Computed values

PET-MAD-S 1.6 (machine-learned potential) gives YRh₂Zn₄ [P4₂/mnm] a unit-cell volume of 227.5 Å³ and a number of atoms in the cell of 14.
HSE06 predicts that Cu₂ZnSnS₄ (CZTS) [I-4] has a unit-cell volume (Z = 2) of 323.4 Å³.
PET-MAD-S 1.6+D3(BJ) (machine-learned potential) predicts that In₅GaP₂Sb₄ [Cm] has a unit-cell volume of 724.0 Å³ and a number of formula units Z of 2.
vdW-DF-C09 gives CuZn5O6 [P3m1] a unit-cell volume of 141.1 Å³ and a number of formula units Z of 1.
r²SCAN predicts that Cr₂FePd₈ [C2/m] has a unit-cell volume (22 atoms) of 321.2 Å³.
MS-B86bl gives Cu₃GaS₄ [I-42m] a unit-cell volume (16 atoms) of 292.0 Å³.
rev-vdW-DF2 predicts that YAl2BN4 [P3m1] has a unit-cell volume (8 atoms) of 73.50 Å³.
HSE06 gives FeMn₂CoAl₂ [I4/mmm] a unit-cell volume (24 atoms) of 332.7 Å³.
r²SCAN predicts that GaHf₂₃N₁₂ [Pmm2] has a unit-cell volume (Z = 1) of 552.6 Å³.
r²SCAN predicts that Lu₄MgGe₄ [Pnma] has a unit-cell volume of 757.1 Å³ and a number of atoms in the cell of 36.
r²SCAN+D3(BJ)-ATM gives Fr₂K₂OBr₂ [I4/mmm] a unit-cell volume of 505.8 Å³ and a number of atoms in the cell of 14.
SevenNet-0 (machine-learned potential) predicts that MoV₃O₈ [Cm] has a unit-cell volume (24 atoms) of 301.3 Å³.